When the (101) surface of TiRh (P4/mmm) is calculated with RPBE, the adsorption energy of N by RPBE is -1.76 eV, the adsorption energy of O by RPBE is -2.15 eV and the adsorption energy of N less that of O by RPBE is 0.39 eV.
When the (201) surface of V2FeB2 (P4/mbm) is calculated with RPBE, the adsorption energy of N by RPBE is -1.23 eV.
We ran RPBE on EuPb(110) surface (P4/mmm, #123) and found that its adsorption energy of N by RPBE is 0.33 eV.